Computed values

crystal, symmetry, case, theory, paramagnetic-phase gap from DMFT optics [eV], 633 nm optical reflectivity within DMFT [%], optical absorption coefficient α at λ = 633 nm (DMFT) [per μm], optical absorption edge of the insulator at α = 5 μm⁻¹ from dynamical mean-field theory [eV], "α_sol (200 nm film, DMFT) [%]"
Ni5Ti3O12, R3, "double counting: following, bands: r2scan, kelvin: 600, wavelength: 633", r2SCAN+DMFT at 600 K with no U on the anions, 1.2, 19, 8.5, 1.2, 70